Simulation summary

| formula | space group | method | remark | result |
|---|---|---|---|---|
| hexagonal TiCoGe | P6₃mc, no. 186 | HSE06 | - | cell volume 81.74 Å³; number of atoms in the cell 6 |
| half-Heusler LuPdBi | F4̄3m, no. 216 | PET-OMat-S (machine-learned potential) | - | volume of the conventional unit cell (Z = 4) 295.0 Å³; volume per atom 24.58 Å³ |
| Ti5Ni6Al | Immm | PBEsol | - | volume of the conventional unit cell 309.2 Å³; number of atoms in the cell 24 |
| trigonal Cs₂ReF₆ | P3̄m1, no. 164 | LDA | - | conventional cell volume 152.8 Å³; number of formula units Z 1; volume per atom 16.98 Å³ |
| tetragonal Pd₂InAl | P4/mmm, no. 123 | PET-OMat-S (machine-learned potential) | - | volume of the conventional unit cell (4 atoms) 65.38 Å³ |
| trigonal Hf₄Ta₂CN₅ | P3̄m1, no. 164 | PET-OMAD-S (machine-learned potential) | - | unit cell volume 134.0 Å³; number of atoms in the cell 12 |
| monoclinic Fe₂Co₂Pd₅Au₃ | Cm, no. 8 | r2SCAN | - | unit-cell volume (24 atoms) 353.4 Å³ |
| orthorhombic CsK₂Li₃Se₃O₁₂ | Imm2, no. 44 | r2SCAN | doubtful: the cell's symmetry or starting geometry may have kept it from a lower structure | unit cell volume 784.5 Å³; number of atoms in the cell 42 |
| tetragonal Ru₂NiPdP₂ | P4̄m2, no. 115 | LDA | - | unit cell volume (6 atoms) 79.16 Å³ |
| cubic RhSn | P2₁3, no. 198 | r2SCAN | - | volume of the unit cell (8 atoms) 137.0 Å³ |
| orthorhombic Zn₂PtO₄ | Cmmm, no. 65 | PBEsol | - | unit cell volume (14 atoms) 159.9 Å³ |
| monoclinic Zn₃Al₃Sb₂AsSe₃ | Cm, no. 8 | r²SCAN+D3(BJ)-ATM | - | volume of the unit cell 593.2 Å³; number of atoms in the cell 24; volume per atom 24.72 Å³ |
| BaCaPdO3 | C2/m | r2SCAN | - | unit-cell volume 365.8 Å³; number of atoms in the cell 24; volume per atom 15.24 Å³ |
| CaMg(CO3)2 | P-4n2 | r2SCAN | - | conventional cell volume (20 atoms) 242.0 Å³ |
| tetragonal WV₂CN₂ | I4/mmm, no. 139 | PBEsol | - | unit-cell volume (Z = 2) 109.7 Å³ |
| orthorhombic Nb₂Mo₄RhPt | Pmmm, no. 47 | PET-OMat-S (machine-learned potential) | - | cell volume (Z = 1) 129.2 Å³ |